Calculated properties

tetragonal InSnSe2 in No. 107
functional: r2SCAN+rVV10
enthalpy of formation: -0.5 eV/atom

orthorhombic Ti4CuN2 in No. 63
functional: r2SCAN meta-GGA
ε2^inter(3 eV): 13
ε2^inter(5 eV): 8.2